Simulation summary

With r2SCAN+SOC, we obtain for HfMoTi2N4 [P4mm, no. 99] (remark: doubtful: it includes the strain energy of another functional's geometry) a ΔE_f of -1.5 eV/atom.

With r²SCAN, we obtain for BiMnRuO6 [P4_2nm, no. 102] a ΔE_f of -1.4 eV/atom.

Calculations on RuNbN [P4/nmm, no. 129] with PET-OMat-S (machine-learned potential) yield a ΔE_f of 0.1 eV/atom.

Calculations on Ta6Ni5B4 [Immm, no. 71] with PBE yield a ΔE_f of -0.5 eV/atom.

With r²SCAN, we obtain for ThIr2C [P6_222, no. 180] a ΔE_f of -0.5 eV/atom.

With HSE06, we obtain for HgZn4Te5 [I-4, no. 82] a ΔE_f of -0.5 eV/atom.

With PBE, we obtain for Cs2Cu5Au13 [C2/m, no. 12] a ΔE_f of -0.1 eV/atom.

With r²SCAN, we obtain for TmMg5Tl3 [Amm2, no. 38] a ΔE_f of -0.1 eV/atom.

With r²SCAN, we obtain for PdPb5Bi2 [I4/m, no. 87] a ΔE_f of 0.0 eV/atom.

Calculations on LiScF4 [Cccm, no. 66] with r²SCAN yield a ΔE_f of -3.9 eV/atom.

Calculations on GaAl2P2N [I-4m2] with PET-OMat-S+D3(BJ) (machine-learned potential) yield a ΔE_f of -0.6 eV/atom.

Calculations on RbNa2ScF6 [R3] with r²SCAN yield a ΔE_f of -3.5 eV/atom.

Calculations on K2CrMnP2 [Pccm, no. 49] with r²SCAN yield a ΔE_f of -0.6 eV/atom.

With r²SCAN, we obtain for CaAu2Be2 [I4/mmm, no. 139] a ΔE_f of -0.3 eV/atom.

Calculations on PtBi2I [R-3m, no. 166] (spin polarization neglected) with r²SCAN yield a ΔE_f of -0.3 eV/atom.

Calculations on LuAsSe [P4/nmm, no. 129] with r²SCAN yield a ΔE_f of -1.5 eV/atom.

Calculations on RbTcF4 [C2/c, no. 15] with r2SCAN+rVV10 yield a ΔE_f of -2.5 eV/atom.

Calculations on Mn2TaN4 [Fd-3m] with r²SCAN yield a ΔE_f of -0.7 eV/atom.

With PET-OMAD-S (machine-learned potential), we obtain for NbW2S6 [Cm] (remark: doubtful: it includes the strain energy of another functional's geometry) a ΔE_f of -1.0 eV/atom.

Calculations on RbSbP2Se6 [P2_1, no. 4] with r²SCAN yield a ΔE_f of -0.5 eV/atom.

With r²SCAN, we obtain for Mn4Cu3As4 [I-42m, no. 121] a ΔE_f of -0.3 eV/atom.

With r²SCAN, we obtain for CsSb(PO4)2 [R-3, no. 148] a ΔE_f of -2.2 eV/atom.

With PBEsol, we obtain for BaCu2Ge2 [I4/mmm, no. 139] a ΔE_f of -0.4 eV/atom.

With r2SCAN+D4, we obtain for LaAsTe4 [P4mm, no. 99] (spin polarization neglected) a ΔE_f of -0.7 eV/atom.

With r2SCAN+D4, we obtain for 2H-NbSe2 a ΔE_f of -1.0 eV/atom.

With r²SCAN, we obtain for ZnPH [Cc, no. 9] a ΔE_f of -0.1 eV/atom.

With r2SCAN+rVV10, we obtain for In3Ta3O6(BO3)2 [P31m, no. 157] a ΔE_f of -2.5 eV/atom.

Calculations on CaNi2Si2 [I4/mmm, no. 139] with r²SCAN yield a ΔE_f of -0.7 eV/atom.

Calculations on In2BP3 [I-4m2, no. 119] with PBE+D3 yield a ΔE_f of 0.0 eV/atom.

Calculations on BaSrNCl [R3m, no. 160] with r2SCAN+rVV10 yield a ΔE_f of -1.7 eV/atom.

Calculations on H3PO4 [R3, no. 146] with r²SCAN yield a ΔE_f of -1.6 eV/atom. Experimentally, H3PO4 (P21/c) has a formation enthalpy of -1279 kJ/mol, or -1.657 eV/atom (single crystal, 298.15 K, relative to white phosphorus).

With PBE, we obtain for Zn4S2SeTe [P1, no. 1] (54% unlike-species pairs, P1 ordering) a ΔE_f of -0.7 eV/atom.